Formula & Space group & Method & Remark & Result \\
\hline
Ca2GaSn4 & I4/mmm & DFT-r2SCAN & - & C11 96.9 GPa; C12 20.0 GPa; C13 28.2 GPa; C33 56.0 GPa; C44 18.9 GPa; C66 23.0 GPa \\
Ca2Fe2CP2 & C2/m & DFT-r2SCAN & - & C44 52.8 GPa; C55 49.4 GPa; C66 50.0 GPa; C15 -4.9 GPa; C25 16.4 GPa; C35 -20.4 GPa \\
BeCdSi2P4 & I-4 & DFT-r2SCAN & - & C11 142 GPa; C12 60.2 GPa; C13 65.4 GPa; C33 144 GPa; C44 70.7 GPa; C66 68.7 GPa \\
Sr3ZnAl3 & C2/m & DFT-r2SCAN & - & C44 34.6 GPa; C55 25.6 GPa; C66 13.8 GPa; C15 1.1 GPa; C25 2.5 GPa; C35 -3.2 GPa \\
Ti6RhBi2 & P-62m & DFT-r2SCAN & - & C11 170 GPa; C12 103 GPa; C13 69.3 GPa; C33 147 GPa; C44 62.7 GPa \\
Ti2IrPtCu2In2 & P-4m2 & DFT-r2SCAN & - & C11 249 GPa; C12 97.7 GPa; C13 163 GPa; C33 181 GPa; C44 71.1 GPa; C66 8.3 GPa \\
WPO5 & P2_12_12_1 & r2SCAN+U & - & C11 97.0 GPa; C12 28.6 GPa; C13 20.2 GPa; C22 271 GPa; C23 71.3 GPa; C33 85.7 GPa \\
6R-calcium digermanide & R-3m & DFT-r2SCAN & - & C11 116 GPa; C12 34.6 GPa; C13 31.0 GPa; C33 90.8 GPa; C44 43.3 GPa; C14 10.3 GPa \\
La2GaSbO7 & Imma & DFT-r2SCAN & - & C11 290 GPa; C12 113 GPa; C13 135 GPa; C22 287 GPa; C23 107 GPa; C33 266 GPa \\
Sc4RhIr2 & R-3m & DFT-r2SCAN & - & C11 196 GPa; C12 98.7 GPa; C13 106 GPa; C33 174 GPa; C44 62.3 GPa; C14 17.5 GPa \\
Y2ScCrS6 & P2_1/c & DFT-r2SCAN & - & C11 126 GPa; C12 68.4 GPa; C13 46.6 GPa; C22 181 GPa; C23 58.5 GPa; C33 137 GPa \\
C13H11NSSe & P-1 & r2SCAN+rVV10 & - & C44 15.3 GPa; C55 6.0 GPa; C66 6.5 GPa; C14 3.2 GPa; C15 0.4 GPa; C16 -0.6 GPa \\
MnWO3 & R-3 & r2SCAN+U & - & C15 -5.4 GPa \\
Pt6Ga2B & Fm-3m & DFT-r2SCAN & elastically unstable & C11 270 GPa; C12 195 GPa; C44 -32.3 GPa \\
Pd2Cu2Zn3 & C2/m & DFT-r2SCAN & - & C46 14.1 GPa \\
monoclinic silicon pyrophosphate & - & DFT-r2SCAN & - & C11 178 GPa; C12 57.1 GPa; C13 7.4 GPa; C22 224 GPa; C23 29.0 GPa; C33 193 GPa \\
MgZn6Ga2 & Immm & DFT-r2SCAN & elastically unstable & C11 51.4 GPa; C12 61.3 GPa; C13 61.2 GPa; C22 94.5 GPa; C23 57.8 GPa; C33 125 GPa \\
CsSb2F11 & P21/c & DFT-r2SCAN & - & C44 2.8 GPa; C55 5.7 GPa; C66 8.8 GPa; C15 0.4 GPa; C25 -0.7 GPa; C35 1.2 GPa \\
Li3AlMo2O6(AsO4)2 & P-1 & DFT-r2SCAN & - & C44 55.1 GPa; C55 42.2 GPa; C66 36.1 GPa; C14 14.2 GPa; C15 6.3 GPa; C16 -18.4 GPa \\
orthorhombic neodymium orthoborate & - & DFT-r2SCAN & - & C11 152 GPa; C12 62.4 GPa; C13 98.4 GPa; C22 281 GPa; C23 99.3 GPa; C33 195 GPa \\
Sc8Ru2In & Imm2 & DFT-r2SCAN & - & C44 14.3 GPa; C55 32.7 GPa; C66 38.9 GPa \\
Bi2Mo3O12 (dibismuth trimolybdenum dodecaoxide) & C2/c & DFT-r2SCAN & - & C44 26.7 GPa; C55 17.1 GPa; C66 33.3 GPa; C15 -7.9 GPa; C25 -3.9 GPa; C35 -13.2 GPa \\
Be3Mn4Si3O12Se & P-43n & r2SCAN+U and HSE06 & - & C11 170 GPa; C12 96.6 GPa; C44 54.3 GPa \\
Ba3In3Ga & C2/m & DFT-r2SCAN & - & C46 2.3 GPa \\